{"formula": "Mg5TiAu6", "sg": "Immm", "xc": "r2SCAN", "magnitude of the spin contribution to the titanium magnetic moment in the presence of SOC [μB]": 0.33, "net spin moment with SOC [μB per formula unit]": 0.48}
{"formula": "Fe2HfIn", "sg": "Pmma", "xc": "r2SCAN", "magnitude of the spin contribution to the hafnium magnetic moment in the presence of SOC [μB]": 0.30}